According to MACE-MPA-0 (machine-learned potential), monoclinic K4Pd2TeSe3 (Cm) has a cell volume V of 607.3 Å³ and a number of atoms in the cell of 20.

At the HSE06+D3 level, monoclinic Bi2SiS5 (P21/c) shows a cell volume V (32 atoms) of 803.5 Å³.

At the DFT (r2SCAN) level, trigonal RbGeSbBr6 (P312) shows a cell volume V of 346.2 Å³ and a number of atoms in the cell of 9.

At the PET-MAD-S 1.6 (machine-learned potential) level, Cu2InAlS2TeSe (P1) shows a cell volume V of 541.6 Å³ and a number of formula units Z of 3.

According to PET-OMAD-S (machine-learned potential), tetragonal TaNbCu3Al3 (P4mm) has a cell volume V of 115.8 Å³ and a number of atoms in the cell of 8.

According to AFQMC, zinc blende gallium phosphide (F-43m) has a cell volume V of 160.8 Å³ and a number of formula units Z of 4.

According to DFT-PBEsol, tetragonal Ba2SrTi3O9 (P4/mmm) has a cell volume V of 184.5 Å³ and a number of formula units Z of 1.

According to DFT-PBE, trigonal CaZn2P2 (P-3m1) has a cell volume V (5 atoms) of 96.75 Å³.

According to DFT-PBEsol, tetragonal BeSiSb2 (I-42d) has a cell volume V (Z = 4) of 388.4 Å³ and a volume per atom of 24.27 Å³.

According to DFT (r2SCAN), monoclinic BaZn2(PO4)2 (P21/c) has a cell volume V of 767.5 Å³ and a number of atoms in the cell of 52.

At the DFT (r2SCAN) level, cubic CsNaS (P213) shows a cell volume V (Z = 4) of 406.2 Å³.

At the PET-MAD-S 1.6 (machine-learned potential) level, tetragonal Sr2PdAuN (P4/mmm) shows a cell volume V of 111.9 Å³ and a number of atoms in the cell of 5.

At the DFT-PBEsol level, orthorhombic CaZn2GaAl (F222) shows a cell volume V of 369.3 Å³, a number of formula units Z of 4 and a volume per atom of 18.47 Å³.

According to DFT-PBEsol, simple cubic silicon has a cell volume V of 15.96 Å³ and a number of atoms in the cell of 1.

According to DFT-PBEsol, Ir3PtAl4 (P2/m) has a cell volume V of 111.3 Å³, a number of formula units Z of 1 and a volume per atom of 13.92 Å³.

At the SG4 level, cubic CsRb2P (Fm-3m) shows a cell volume V of 578.3 Å³, a number of atoms in the cell of 16 and a volume per atom of 36.14 Å³.